Computed values

At the DFT-r2SCAN level, Y5HfZn6 (Immm) shows a N(E_F) of 0.70 per eV per atom.